We ran r2SCAN on GaAuMg2 (space group P21/m) and found that its unit cell volume (8 atoms) is 148.4 Å³ and its volume per atom is 18.55 Å³.

When Hf2BiKO6 (space group Amm2) is calculated with PW91, the unit cell volume (Z = 2) is 287.9 Å³.

We ran HISS+SOC on Ga5ZnTi2 (space group Cmmm) and found that its unit cell volume is 244.2 Å³, its number of atoms in the cell is 16 and its volume per atom is 15.26 Å³.

When Ti3SiC2 (space group P63/mmc) is calculated with r2SCAN, the unit cell volume is 144.0 Å³ and the number of formula units Z is 2.

We ran PET-OMAD-S (machine-learned potential) on potassium metaantimonate (space group Pnma) (remark: doubtful) and found that its unit cell volume (Z = 4) is 252.8 Å³.

We ran PET-OMat-S (machine-learned potential) on Bi2Au3K3 (space group P-6m2) and found that its unit cell volume (Z = 1) is 252.8 Å³.

We ran PET-OMat-S (machine-learned potential) on AuTi2 (space group I4/mmm) and found that its unit cell volume (6 atoms) is 103.3 Å³.

When columbite-type magnesium metavanadate (space group Pbcn) is calculated with r²SCAN+rVV10, the unit cell volume (Z = 4) is 358.6 Å³.

When CdSiPAs (space group I212121) is calculated with mBEEF, the unit cell volume (16 atoms) is 360.1 Å³.

When Ni8Fe3Mn (space group Fmmm) is calculated with r2SCAN, the unit cell volume is 535.5 Å³ and the number of formula units Z is 4.

We ran r²SCAN+rVV10 on LiLaTe2 (space group I41/amd) and found that its unit cell volume (16 atoms) is 513.4 Å³.

We ran MS2 on BeKP (space group P-6m2) and found that its unit cell volume (Z = 1) is 61.74 Å³ and its volume per atom is 20.58 Å³.

When CuIrZr (space group Cmcm) is calculated with PBEsol, the unit cell volume (Z = 4) is 192.3 Å³.

We ran PBEsol on InHgAgSe3 (space group Cm) and found that its unit cell volume (12 atoms) is 334.1 Å³.

When ordered Hf0.5Ti1.5TaN3 (space group P-6m2) is calculated with OFR2, the unit cell volume is 121.8 Å³ and the number of atoms in the cell is 12.

When SrBrI (space group P4/nmm) is calculated with PBEsol, the unit cell volume is 199.8 Å³, the number of atoms in the cell is 6 and the volume per atom is 33.31 Å³.